DFT results

When wurtzite SiC is calculated with DD-r²SCANH, the DD-r²SCANH E_g(min. direct) − E_g(fundamental) is 1.92 eV.